Ho2Mg (Cmcm, No. 63) | r2SCAN | average Mg 2p3/2 screening shift: 0.03 eV